First-principles data

We ran r2SCAN+rVV10 on C28H14I2N4S12 in P-1, No. 2 and found that its spin contribution to the total magnetic moment with SOC is 0.94 μB per formula unit.

When La2IrO6 in P42/mnm, No. 136 is calculated with DFT (r2SCAN), the net magnetization is 0.00 Bohr magnetons per atom.

When a phosphorus interstitial in KZn4P3 in R-3m, No. 166 is calculated with hybrid DFT (HSE06) (remark: further charges may be stable), the trap level Et − Ev (0/-1) is 0.01 eV and the trap depth Ec − Et (0/-1) is 1.19 eV.

When MgAg2TiS4 in I-4, No. 82 is calculated with DFT (r2SCAN), the lattice constant a is 5.741 angstrom, the c is 10.99 angstrom, the theoretical density is 3.815 g cm⁻³, the average nearest-neighbour interatomic distance is 2.368 angstrom and the Ag–neighbour distance averaged over the 4 closest atoms is 2.552 angstrom.

When electrons in the conduction band of Li2TeO4 in P4122, No. 91 is calculated with HSE06 + SOC, the thermoelectric power (TEP) at 600 K with doping of 1e+18 per cubic centimetre is -521 μV/K, the thermoelectric power (TEP) at 600 K with doping of 1e+19 per cubic centimetre is -324 μV/K, the thermoelectric power (TEP) at 600 K with doping of 1e+20 per cubic centimetre is -145 μV/K and the thermoelectric power (TEP) at 600 K with doping of 1e+21 per cubic centimetre is -38 μV/K.

When CoNiPd2 in I4/mmm is calculated with DFT (r2SCAN), the calculated bandgap energy is 0.00 eV.

When electrons in the conduction band of La3SiN4F in Pnma, No. 62 is calculated with r2SCAN + SOC, the highest power factor normalised by the relaxation time at room temperature is 5.1 ×10¹⁰ W/(m K² s), the highest power factor normalised by the relaxation time at 600 K is 13 ×10¹⁰ W/(m K² s) and the highest power factor normalised by the relaxation time at 900 K is 19 ×10¹⁰ W/(m K² s).

We ran r2SCAN+U on α-SrCr2O4 and found that its mean Sr on-site force constant is 134 N/m, its mean Cr on-site force constant is 363 N/m and its mean O on-site force constant is 212 N/m.